Simulation summary

## B2BeO4 [I-4, No. 82]
DFT-r2SCAN results
average volume per atom: 6.9 A^3/atom

## FMo2 [P-3m1, No. 164]
r2SCAN, from the Fermi surface results
mean plasma frequency: 7.44 eV

## Nb2S10Si [P2_12_12, No. 18]
r2SCAN+rVV10 results
effective mass of electrons along the crystallographic a axis: 6.6 m₀
effective electron mass in the b direction: 6.9 m₀
m_e* along c: 33 m₀

## C2Hf4Zn [Cmcm, No. 63]
DFT-r2SCAN results
resistivity × MFP, worst axis: 39.0 ×10⁻¹⁶ Ω m²

## La2Mg2Ru [I4/mmm, No. 139]
DFT-r2SCAN results
lightness (L*): 82
redness (a*): -1
b* coordinate in CIELAB colour space: 3
C*: 3

## MgRu2Ta [Fm-3m, No. 225]
DFT-PBEsol results
lowest ω_opt(Γ) (< 0 if imaginary): 151.2 cm-1
electron-phonon coupling constant λ: 0.340
conduction-electron mean free path at 300 K: 7.417 nm

## CsInSnBr4 [I4mm]
r2SCAN+rVV10 results
centre of gravity of the occupied Sn 5s states with respect to the top of the valence band: -5.95 eV
number of electrons in occupied 5p states per Sn atom: 1.6
number of electrons in occupied 4p states per Br atom: 5.5
centre of gravity of the occupied Br 4p states with respect to the top of the valence band: -3.27 eV

## MnS3TlV [Cmcm, No. 63]
DFT-r2SCAN results
Mn-projected spin moment magnitude from a calculation with spin-orbit coupling: 3.65 μB
V-projected spin moment magnitude from a calculation with spin-orbit coupling: 1.75 μB

## Cr4MnSe8Zn [F-43m, No. 216]
DFT-r2SCAN results
density-of-states mass of conduction electrons: 1.2 m₀
conduction band effective density of states N_c at 300 K: 3.3e+19 cm⁻³
energy offset of the next same-spin conduction band: 0.01 eV
separation between E_c↑ and E_c↓: 0.17 eV
effective mass of a hole (m*_h): 2.1 m₀
density-of-states mass m_d* for holes: 2.7 m₀

## (001) Ba2Ir3PdSb4 surface [P-4m2, No. 115], top layer a half layer of Ba, then Sb
DFT-r2SCAN results
workfunction: 1.82 eV

## PtScZn4 [P6/mmm, No. 191]
DFT-r2SCAN results
electronic density of states at the Fermi level N(E_F): 0.40 per eV per atom

## MgPRu [P-62m, No. 189]
DFT-r2SCAN results
ΔH_f: -0.65 eV atom⁻¹